r2SCAN+rVV10 run on C8H3BrO4Zn [P2_1/c] finished: formation energy = -0.50 eV per atom
PET-OMat-S (machine-learned potential) run on Mg4HgSn3S6Te2 [I4mm] finished: formation energy = -0.71 eV per atom
DFT-LDA run on PbB2Se4 [I422] finished: formation energy = -0.21 eV per atom
HSE run on MgCa2BaO [P4/mmm] finished: formation energy = -1.06 eV per atom
TM run on Ba2IrO6 [Fm-3m] finished: formation energy = -1.69 eV per atom
HSE run on InSmS2 [R-3m] finished: formation energy = -1.54 eV per atom
r²SCAN run on In2CdGeN4 [I-4] finished: formation energy = -0.06 eV per atom
GGA-PBEsol run on Sn3Ge4SeTe6 [C2/m] finished: formation energy = -0.17 eV per atom
DFT-LDA run on RhHgF6 [R-3] (remark: doubtful: it includes the strain energy of another functional's geometry) finished: formation energy = -1.78 eV per atom
optB86b-vdW run on N3H12Pb3BiTe4F4 [R3m] finished: formation energy = -0.81 eV per atom
HSE run on Ni2CuW [I-4m2] finished: formation energy = 0.30 eV per atom
GGA-PBEsol run on Ba2ZnCd3Al2Si2 [C2] finished: formation energy = -0.29 eV per atom